Compound	Space group	Functional	Result
Mn3SnN	Cmcm	SevenNet-l3i5 (machine-learned potential)	cell volume V 246.8 Å³; number of atoms in the cell 20
Fe₂Ga₃Mn	Cmmm, orthorhombic	PET-OMat-S (machine-learned potential)	cell volume (12 atoms) 180.4 Å³
Y6Mg23	Fm-3m	r2SCAN meta-GGA	volume of the conventional unit cell 2880 Å³; number of atoms in the cell 116; volume per atom 24.83 Å³
marcasite-type OsSb₂	-	vdW-DF-cx	unit-cell volume (Z = 2) 128.6 Å³; volume per atom 21.43 Å³
HfTaZn₄	F-43m, cubic	r2SCAN meta-GGA	volume of the conventional unit cell 367.7 Å³; number of atoms in the cell 24
PdPtSi₂	P2₁/m, monoclinic	PET-OMAD-S (machine-learned potential)	unit cell volume (8 atoms) 117.7 Å³; volume per atom 14.71 Å³
KRu2S2	I4/mmm	r2SCAN meta-GGA	conventional cell volume 193.8 Å³; number of formula units Z 2
GaMoNiO₄	Imma, orthorhombic	r2SCAN+U	unit cell volume 306.3 Å³; number of atoms in the cell 28
AlCdLi₂	F-43m, cubic	r2SCAN meta-GGA	cell volume (16 atoms) 270.9 Å³
WMo3S8	Imm2	PBE+D3(BJ)	unit cell volume 415.3 Å³; number of atoms in the cell 24; volume per atom 17.30 Å³
VMnNi2Sb2	P-4m2	DFT (PBE)	volume of the unit cell (6 atoms) 103.0 Å³
BaPd2Ge	R-3m	r2SCAN meta-GGA	unit cell volume (hexagonal axes, 12 atoms) 281.8 Å³
NiRb₂Te₂	Immm, orthorhombic	r2SCAN meta-GGA	cell volume (Z = 2) 340.1 Å³
CoPt₃Sn₂U₄	Amm2, orthorhombic	DFT (PBEsol)	unit cell volume 404.8 Å³; number of formula units Z 2; volume per atom 20.24 Å³
alpha-quartz GeO₂	-	MS2	unit cell volume 122.2 Å³; number of atoms in the cell 9; volume per atom 13.58 Å³
Co₃GeSc₃Sn₂	P-62m, hexagonal	r2SCAN meta-GGA	volume of the unit cell (Z = 1) 157.3 Å³
Nb₃V	Fm-3m, cubic	r2SCAN meta-GGA	cell volume (Z = 4) 270.0 Å³
ordered Ni₂Ge₀.₅Si₀.₅	P4/mmm, tetragonal	PET-OMat-S (machine-learned potential)	cell volume V (6 atoms) 77.94 Å³; volume per atom 12.99 Å³
Ba2GeBi2	C2/m	PET-OMAD-S+D3(BJ) (machine-learned potential)	unit cell volume 677.5 Å³; number of atoms in the cell 20
EuGe2-type CaSi2	P-3m1	r2SCAN-L	cell volume 63.64 Å³; number of formula units Z 1; volume per atom 21.21 Å³
CdNa₂S₄Sn	I-4, tetragonal	r2SCAN+D3(BJ)-ATM	cell volume 417.1 Å³; number of atoms in the cell 16; volume per atom 26.07 Å³
ordered In₀.₂Ga₀.₄Al₀.₄P	Cm, monoclinic	GFN1-xTB (tight binding)	cell volume 451.1 Å³; number of atoms in the cell 20
LiPt	P2₁3, cubic	PET-MAD-S 1.6 (machine-learned potential)	unit cell volume 106.6 Å³; number of atoms in the cell 8
MoRhTa₂	Fm-3m, cubic	r2SCAN meta-GGA	unit-cell volume (16 atoms) 259.2 Å³; volume per atom 16.20 Å³
Fe₄MnPt₃	Pm, monoclinic	DFT (PBEsol)	volume of the unit cell (Z = 1) 101.0 Å³
SSe₇Sn₃Ti	Pm, monoclinic	r2SCAN+D3(BJ)	unit-cell volume 298.8 Å³; number of formula units Z 1
CaCl₆Sn	R-3, rhombohedral	SCAN+rVV10	conventional cell volume (hexagonal axes, Z = 3) 616.2 Å³; volume per atom 25.67 Å³
CoFe₄	I4/mmm, tetragonal	DFT-LDA	unit cell volume 105.7 Å³; number of formula units Z 2
Al₂As₂In₃Sb₃	Imm2, orthorhombic	PET-OMat-S (machine-learned potential)	unit-cell volume 621.3 Å³; number of formula units Z 2
V2CrFe	P4/mmm	SevenNet-0 (machine-learned potential)	unit-cell volume (Z = 1) 47.53 Å³; volume per atom 11.88 Å³
SnTe₂	P-6m2, hexagonal	rev-vdW-DF2	unit cell volume (12 atoms) 377.1 Å³
Mg2SnCl6	P-31m	vdW-DF-cx	cell volume V 230.1 Å³; number of formula units Z 1